We ran PET-MAD-S 1.6 (machine-learned potential) on aluminium in I4/mmm and found that its unit cell volume (2 atoms) is 31.86 Å³.
When HfTiW2N4O4 in Cm is calculated with PBEsol, the unit cell volume (24 atoms) is 315.1 Å³.